According to r2SCAN, Br substituting for Se (next to 6 Pb) in PbSnSe2 (R-3m) (1 in 16) has a unit cell dimension a of 4.325 Å, a lattice parameter c of 42.48 Å, an average nearest-neighbor distance at the 6-coordinate dopant site of 3.216 Å and a relative change in volume per atom of 1.021 %.
According to r2SCAN, trigonal IrWNbO9 (P3) has a unit cell dimension a of 5.376 Å and a lattice parameter c of 6.632 Å.
At the r2SCAN level, La5Ir2Sb (Fmmm) shows a unit cell dimension a of 11.57 Å, a length of lattice vector b of 11.57 Å and a lattice parameter c of 13.91 Å.
According to HSE06, trigonal Zn3Cd3SeTe5 (P3m1) (uniaxial [0001] strain of +2%) has a unit cell dimension a of 4.406 Å, a lattice parameter c of 22.42 Å, a ρ_calc of 5.509 g/cc, an average nearest-neighbour interatomic distance of 2.699 Å, a shortest Zn–X distance (X in the first shell) of 2.496 Å and a longest center-to-vertex distance in the Zn coordination polyhedron of 2.702 Å.
At the r²SCANh level, CoSb3 (Im-3) shows a unit cell dimension a of 9.023 Å. When CoSb3 (Im-3) is measured, a = 9.03 Å (skutterudite, powder, pristine, never compressed).
At the HSE06 level, tetragonal AgK5O2Se (P4/mmm) (uniaxial [001] strain of -1%) shows a unit cell dimension a of 5.294 Å, a lattice parameter c of 9.176 Å, a ρ_calc of 2.675 g/cc, an average nearest-neighbour interatomic distance of 2.527 Å, a shortest O–X distance (X in the first shell) of 2.005 Å and a longest center-to-vertex distance in the O coordination polyhedron of 2.005 Å.
At the PBEsol level, trigonal chromium heminitride (Cr2N) (P-31m) shows a unit cell dimension a of 4.726 Å and a lattice parameter c of 4.351 Å. In experiments on Cr2N (P-31m), a = 4.76, c = 4.438 Å (hexagonal).
According to PBEsol, α-elemental iron has a unit cell dimension a of 2.787 Å. When Fe (Im-3m) is measured, a = 2.87 Å (α).
According to r2SCAN, rhombohedral ScY3O6 (R-3) has a unit cell dimension a of 9.444 Å, a lattice parameter c of 10.96 Å, a ρ_calc of 4.800 g/cc, an average nearest-neighbour interatomic distance of 2.151 Å, a shortest Sc–X distance (X in the first shell) of 2.102 Å and a longest center-to-vertex distance in the Sc coordination polyhedron of 2.140 Å.
According to r2SCAN, monoclinic AlAu (P2_1/m) has a unit cell dimension a of 6.363 Å, a length of lattice vector b of 3.358 Å, a lattice parameter c of 6.410 Å, a ρ_calc of 10.87 g/cc, an average nearest-neighbour interatomic distance of 2.600 Å and a cell angle beta (conventional cell) of 92.69 °. Experimentally, it has a density of 10.7 g/cm³ (monoclinic B31).
According to r2SCAN, tetragonal tantalum(II) oxide (TaO) (P4/nmm) (uniaxial [001] strain of -1.2%) has a unit cell dimension a of 2.858 Å, a lattice parameter c of 5.567 Å, a ρ_calc of 14.38 g/cc, an average nearest-neighbour interatomic distance of 2.190 Å, a shortest Ta–X distance (X in the first shell) of 2.190 Å and a longest center-to-vertex distance in the Ta coordination polyhedron of 2.359 Å.
According to HSE06, Ca2CdPBi (Cmc21) has a unit cell dimension a of 4.429 Å, a length of lattice vector b of 17.55 Å, a lattice parameter c of 7.003 Å, a ρ_calc of 5.279 g/cc, an average nearest-neighbour interatomic distance of 2.870 Å and a shortest Cd–X distance (X in the first shell) of 2.681 Å.